r2SCAN predicts that RuZr5N5 in C2/m (+1.5% uniaxial strain along [100]) has a longest distance from Ru to its first shell of neighbours of 2.314 Å and a mean transverse strain of -0.555 %.

r²SCAN+D3(BJ) predicts that RuO₄ in C2/c, monoclinic (ε_[100] = -0.75%, uniaxial) has a longest distance from Ru to its first shell of neighbours of 1.689 Å and a mean transverse strain of 0.167 %.